First-principles data

At the DFT-r2SCAN level, AgZn<sub>2</sub>Al (#59) shows an electron-phonon interaction constant lambda of 0.361 and a mean free path of electrons at room temperature of 16.02 nm. Experimentally, Ag0.25Zn0.75 (alloy, P63/mmc) has an electron–phonon coupling constant of 0.312. According to DFT-r2SCAN, Zn3Ag (Cmmm) has an electron-phonon interaction constant lambda of 0.441 and a mean free path of electrons at room temperature of 15.37 nm. At the DFT-r2SCAN level, TiPtZn (#63) shows an electron-phonon interaction constant lambda of 0.634 and a mean free path of electrons at room temperature of 4.736 nm.